Crystal  Symmetry  Case  experimental value  Functional  Remark  Highest zone-center phonon frequency [cm-1]
C  Fd-3m  at 9 GPa  C (diamond, Fd-3m) at ambient pressure: highest zone-centre phonon 1332.3 cm⁻¹ (Raman)  PBEsol  without LO-TO splitting  1331
orthorhombic CsYZnTe3  Cmcm, orthorhombic  -  -  r2SCAN+rVV10  without LO-TO splitting  198
trigonal BeZn2S3  P3m1, trigonal  -  -  PBEsol  without LO-TO splitting  586
1T-palladium ditelluride  -  +1.6% isotropic strain within the (0001) plane  -  SevenNet-0 (machine-learned potential)  without LO-TO splitting  117
Zn2TeSe  R3m  -  -  r2SCAN+rVV10  without LO-TO splitting  214
trigonal Zr2CB  P-3m1, trigonal  -  -  r2SCAN  without LO-TO splitting  528
rock-salt lanthanum monosulfide  -  (001) in-plane biaxial strain of -2.4%, no out-of-plane cell relaxation  -  r2SCAN  without LO-TO splitting  292
hexagonal WMoSe4  P-6m2, hexagonal  +2.4% isotropic strain within the (0001) plane  -  PBE+D3(BJ)  without LO-TO splitting  341
trigonal KLiSiF6  P312, trigonal  -  -  r2SCAN+rVV10  without LO-TO splitting  753
Ba2Ge2TeO9  I222  -  -  r2SCAN  without LO-TO splitting  731
tetragonal TiNb3  P4/mmm, tetragonal  -  -  PET-MAD-S 1.6 (machine-learned potential)  without LO-TO splitting  221
tetragonal KScSn2O6  P4/mmm, tetragonal  -  -  r2SCAN  without LO-TO splitting  849